Fe3CoSi4 in R3 by r2SCAN -> calculated bandgap 0.00 eV